Q: What does PBE give for Cd3Zn3TeS2Se3 (space group P31m)?
A: The cell volume V (Z = 1) is 315.2 Å³.

Q: What does LDA give for Na2LiY3S6 (space group C2/m)?
A: The cell volume V is 492.3 Å³ and the number of formula units Z is 2.

Q: What does PBEsol+SOC give for MgAu2Sn (space group P4/mmm)?
A: The cell volume V is 75.28 Å³ and the number of atoms in the cell is 4.

Q: What does r²SCAN give for Mo3NbN4 (space group P4/mmm)?
A: The cell volume V is 82.08 Å³ and the number of formula units Z is 1.

Q: What does PBEsol give for Ge3Hf3N8 (space group Pm)?
A: The cell volume V is 201.6 Å³ and the number of atoms in the cell is 14.

Q: What does r2SCAN+U give for Sr3CuMnO6 (space group C2/c)?
A: The cell volume V is 580.8 Å³ and the number of formula units Z is 4.

Task: estimate the HSE06 result for NaAuS (sodium gold sulfide) (space group Cmcm).
Answer: cell volume V 288.0 Å³, number of formula units Z 4 and volume per atom 24.00 Å³

Q: What does r²SCAN give for LiPaZrS4 (lithium protactinium zirconium sulfide) (space group Imma)?
A: The cell volume V (Z = 4) is 651.3 Å³.

Q: What does PET-OMat-S (machine-learned potential) give for PrNiGe2 (praseodymium nickel germanide) (space group Cmcm)?
A: The cell volume V (Z = 4) is 304.6 Å³.

Q: What does PBEsol give for ordered CuGa0.5Al0.5OSe (space group C2)?
A: The cell volume V (16 atoms) is 251.1 Å³.

Task: estimate the LDA result for CoNi2Cu3Sn2 intermetallic (space group Pm).
Answer: cell volume V (Z = 1) 101.1 Å³

Task: estimate the vdW-DF3-opt2 result for CaCdCu4 intermetallic (space group F-43m).
Answer: cell volume V (Z = 4) 365.5 Å³